crystal; symmetry; functional; result
Al4NPAs2; #25; PBE+D3(BJ); unit-cell volume (Z = 1) 159.4 Å³
Ga2In3BP6; #156; GGA-PBEsol; "unit-cell volume (12 atoms) 255.1 Å³; volume per atom 21.26 Å³"
oxygen difluoride (OF2); #136; vdW-DF-cx; "unit-cell volume 81.47 Å³; number of formula units Z 2; volume per atom 13.58 Å³"
Ca2N2H; #15; HSE06 hybrid DFT; "unit-cell volume 296.2 Å³; number of atoms in the cell 20"
Ta2MgC; #166; PET-OMAD-S (machine-learned potential); unit-cell volume (hexagonal axes, Z = 3) 184.3 Å³
L21 Pd2MnSb; -; GGA-PBE; unit-cell volume (Z = 4) 271.1 Å³
SnGe; R-3m; GGA-PBEsol; "unit-cell volume (hexagonal axes) 345.3 Å³; number of atoms in the cell 12"
ordered Cs0.5Na0.5AgTe; #164; MS-PBEl; unit-cell volume (6 atoms) 195.7 Å³
indium (In); #139; HSE06+D3; "unit-cell volume 49.52 Å³; number of atoms in the cell 2; volume per atom 24.76 Å³"
Ga2AlN3; Cm; GGA-PBE; unit-cell volume (24 atoms) 275.5 Å³
Co4Zr3Ge4; #71; PET-OMat-S (machine-learned potential); "unit-cell volume (Z = 2) 331.2 Å³; volume per atom 15.05 Å³"
AlZn2Cu; #119; HSE06 hybrid DFT; unit-cell volume (Z = 2) 114.5 Å³
CaMn2Sb2; I4/mmm; r2SCAN+rVV10; "unit-cell volume 245.7 Å³; number of atoms in the cell 10"
rock-salt silver fluoride; -; PET-OMat-S (machine-learned potential); "unit-cell volume 126.5 Å³; number of atoms in the cell 8; volume per atom 15.81 Å³"
TaNb2C2; Immm; r2SCAN meta-GGA; "unit-cell volume (Z = 2) 130.5 Å³; volume per atom 13.05 Å³"
Ni2PdGe2; Immm; r2SCAN meta-GGA; "unit-cell volume 135.0 Å³; number of atoms in the cell 10"
Sn4NiAu3; #51; MACE-MPA-0 (machine-learned potential); "unit-cell volume 356.5 Å³; number of atoms in the cell 16; volume per atom 22.28 Å³"
Hg2BaO2Cl2; #127; r2SCAN meta-GGA; "unit-cell volume (Z = 4) 615.7 Å³; volume per atom 21.99 Å³"
GaPTe2Se2; P1; MACE-MPA-0 (machine-learned potential); "unit-cell volume 188.9 Å³; number of atoms in the cell 6; volume per atom 31.48 Å³"
MgCs2GeS4; #121; PET-MAD-S 1.6 (machine-learned potential); unit-cell volume (16 atoms) 464.5 Å³
In2Ti4NO; #164; r2SCAN meta-GGA; unit-cell volume (8 atoms) 114.2 Å³
ZnFe6; #139; r2SCAN meta-GGA; "unit-cell volume 167.9 Å³; number of atoms in the cell 14"
PtSrF6; #225; GGA-PBEsol; "unit-cell volume (Z = 4) 638.7 Å³; volume per atom 19.96 Å³"
BaY15Pt16P16; Fmm2; r2SCAN meta-GGA; "unit-cell volume 3711 Å³; number of formula units Z 4"